[r2SCAN meta-GGA] BRu4 (P-6m2, No. 187): conventional cell volume (Z = 2) = 121.6 Å³
[MACE-MPA-0 (machine-learned potential)] Al2BaO6Zr (I-42m, No. 121): conventional cell volume = 223.1 Å³, number of atoms in the cell = 20
[r2SCAN meta-GGA] Cd5O7Rb4 (C2/c, No. 15): conventional cell volume = 1217 Å³, number of formula units Z = 4
[r2SCAN meta-GGA] Al8Co3Fe4Ni (Pm-3m, No. 221): conventional cell volume (16 atoms) = 182.3 Å³, volume per atom = 11.39 Å³
[PET-OMat-S (machine-learned potential)] ScIn3N4 (Pm): conventional cell volume = 125.7 Å³, number of formula units Z = 1, volume per atom = 15.72 Å³
[r2SCAN meta-GGA] O6SnSr2Ti (Pmm2, No. 25): conventional cell volume = 127.2 Å³, number of atoms in the cell = 10, volume per atom = 12.72 Å³
[PET-MAD-S 1.6 (machine-learned potential)] PtAg3 (Pm-3m): conventional cell volume (Z = 1) = 66.81 Å³, volume per atom = 16.70 Å³
[HSE12s] PSiTa (P4/nmm, No. 129): conventional cell volume = 88.67 Å³, number of atoms in the cell = 6
[Tersoff (force field)] ST12 germanium: conventional cell volume (12 atoms) = 261.4 Å³
[DFT (PBEsol)] As3B4P (P63mc, No. 186): conventional cell volume (Z = 2) = 209.3 Å³
[r²SCAN+rVV10] Cl12LiNa2Pr3 (P3, No. 143): conventional cell volume = 416.5 Å³, number of formula units Z = 1
[r2SCAN meta-GGA] LiBiTeO6 (Imma): conventional cell volume = 555.0 Å³, number of formula units Z = 4
[DFT (PBEsol)] C3Ta2W (C2/m, No. 12): conventional cell volume = 256.7 Å³, number of formula units Z = 4, volume per atom = 10.69 Å³
[r²SCAN+rVV10] Cr2O3Sr (Cmmm, No. 65): conventional cell volume (Z = 2) = 159.8 Å³
[PET-MAD-S 1.6 (machine-learned potential)] Mg3Pb4S7 (R-3m, No. 166): conventional cell volume (hexagonal axes, Z = 3) = 951.8 Å³
[r2SCAN meta-GGA] B2SiV5 T2 phase: conventional cell volume = 355.0 Å³, number of formula units Z = 4
[r²SCAN+rVV10] La2PdSb2 (P63mc, No. 186): conventional cell volume (10 atoms) = 290.4 Å³, volume per atom = 29.04 Å³
[r²SCAN+U] FeLa2O6Sn (R-3, No. 148): conventional cell volume (hexagonal axes, 30 atoms) = 395.4 Å³, volume per atom = 13.18 Å³
[PET-OMat-S (machine-learned potential)] Co3Zn2Sn (P-3m1): conventional cell volume (6 atoms) = 77.88 Å³
[r2SCAN meta-GGA] BCa2N2 (I4/mmm, No. 139): conventional cell volume = 181.6 Å³, number of formula units Z = 2
[rigid-ion Morse (force field)] alpha-cristobalite SiO2 (P41212): conventional cell volume = 159.4 Å³, number of atoms in the cell = 12, volume per atom = 13.28 Å³
[EAM (force field)] Co4CuNi (P-6, No. 174): conventional cell volume (6 atoms) = 67.26 Å³
[r2SCAN meta-GGA] TaNb2N3 (P63/mmc): conventional cell volume (12 atoms) = 129.1 Å³, volume per atom = 10.76 Å³
[r2SCAN meta-GGA] caesium aluminate (Fd-3m, No. 227): conventional cell volume = 536.3 Å³, number of atoms in the cell = 32, volume per atom = 16.76 Å³
[SevenNet-l3i5 (machine-learned potential)] C4NbTa2Ti (P4/mmm, No. 123): conventional cell volume = 88.50 Å³, number of atoms in the cell = 8, volume per atom = 11.06 Å³
[PBE+D3(BJ)] tetragonal barium dioxide: conventional cell volume = 100.8 Å³, number of atoms in the cell = 6, volume per atom = 16.79 Å³
[r2SCAN meta-GGA] Ge2Pt5Sr (Immm, No. 71): conventional cell volume (Z = 2) = 283.8 Å³, volume per atom = 17.74 Å³
[SevenNet-0 (machine-learned potential)] NiPt (R-3m, No. 166): conventional cell volume (hexagonal axes) = 81.01 Å³, number of atoms in the cell = 6
[DFT (PBEsol)] NbSiC2 (P63mc): conventional cell volume = 97.41 Å³, number of atoms in the cell = 8
[r2SCAN meta-GGA] Fe3Ge (Pm-3n, No. 223): conventional cell volume = 99.02 Å³, number of atoms in the cell = 8, volume per atom = 12.38 Å³
[r2SCAN meta-GGA] AsNbSi (P4/nmm, No. 129): conventional cell volume (Z = 2) = 97.19 Å³
[HSE06 hybrid DFT] Mg3Pb3Se5Te (P3m1, No. 156): conventional cell volume = 404.0 Å³, number of atoms in the cell = 12